DFT results

Crystal & Method & Remark & Result \\
\hline
MgAl2S4/SnS2 bilayer & r2SCAN+rVV10 & - & binding energy 12.2 meV/Å²; spacing 3.49 Å; interface dipole -0.0489 eV \\
PbFI/In2Se3-down bilayer & r2SCAN+rVV10 & - & binding energy 10.37 meV/Å²; spacing 3.68 Å; interface dipole -0.061 eV \\
GeI2/PtSe2 bilayer & r2SCAN+rVV10 & - & binding energy 12.0 meV/Å²; spacing 3.62 Å; interface dipole -0.110 eV \\
HfSSe/arsenene bilayer & r2SCAN+rVV10 & - & binding energy 13.04 meV/Å²; spacing 3.542 Å; interface dipole 0.081 eV \\
SnSe2/PdS2 bilayer & r2SCAN+rVV10 & - & binding energy 14.4 meV/Å²; spacing 3.29 Å; interface dipole 0.0397 eV \\
MgBr2/PdS2 bilayer & r2SCAN+rVV10 & - & binding energy 11.3 meV/Å²; spacing 3.38 Å; interface dipole -0.128 eV \\
InSe on MoSeTe & r2SCAN+rVV10 & - & binding energy 14.09 meV/Å²; spacing 3.747 Å; interface dipole 0.079 eV \\
MoSeS/HgI2 bilayer & r2SCAN+rVV10 & - & binding energy 11.4 meV/Å²; spacing 3.53 Å; interface dipole 0.0319 eV \\
PtTeSe on Mo0.25W0.75Te2 & r2SCAN+rVV10 & - & binding energy 16.8 meV/Å²; spacing 3.59 Å; interface dipole 0.335 eV \\
PtTeS on MoSTe & r2SCAN+rVV10 & unreliable, as it has next to no gap & binding energy 18.94 meV/Å²; spacing 3.495 Å \\
BN/MoO3 bilayer & r2SCAN+rVV10 & unreliable, as it has next to no gap & binding energy 12.4 meV/Å²; spacing 2.91 Å; interface dipole -1.12 eV \\
CdCl2/Bi2Se3 bilayer & r2SCAN+rVV10 & - & binding energy 10.5 meV/Å²; spacing 3.41 Å; interface dipole -0.0652 eV \\
WTeS/MoSeTe bilayer & r2SCAN+rVV10 & - & binding energy 18.0 meV/Å²; spacing 3.63 Å; interface dipole 0.140 eV \\
BiTeBr/BiTeI bilayer & r2SCAN+rVV10 & - & binding energy 9.50 meV/Å²; spacing 3.561 Å \\
WTeSe/Mo0.25W0.75S2 bilayer & r2SCAN+rVV10 & - & binding energy 17.7 meV/Å²; spacing 3.49 Å; interface dipole -0.0107 eV \\
PtS2/WS2 bilayer & r2SCAN+rVV10 & - & binding energy 16.19 meV/Å²; spacing 3.41 Å; interface dipole 0.035 eV \\
Mo0.25W0.75Se2/MoTeS bilayer & r2SCAN+rVV10 & - & binding energy 17.6 meV/Å²; spacing 3.42 Å; interface dipole -0.0880 eV \\
GaSe/GaS bilayer & r2SCAN+rVV10 & - & binding energy 12.26 meV/Å²; spacing 3.538 Å; interface dipole 0.023 eV \\
MoO3/Bi2Te2Se bilayer & r2SCAN+rVV10 & unreliable, as it has next to no gap & binding energy 11.96 meV/Å² \\
PbI2/MoO3 bilayer & r2SCAN+rVV10 & unreliable, as it has next to no gap & binding energy 6.94 meV/Å² \\
SnS/ZrNI bilayer & r2SCAN+rVV10 & - & binding energy 16.28 meV/Å²; spacing 3.589 Å; interface dipole 0.122 eV \\
HfNCl on Bi2Te3 & r2SCAN+rVV10 & - & binding energy 12.4 meV/Å²; spacing 3.59 Å; interface dipole -0.0864 eV \\
HfSSe on SnS & r2SCAN+rVV10 & - & binding energy 17.3 meV/Å²; spacing 3.34 Å; interface dipole 0.226 eV \\
In2Se3-oct/TeO2 bilayer & r2SCAN+rVV10 & - & binding energy 13.5 meV/Å²; spacing 3.15 Å; interface dipole 0.0644 eV \\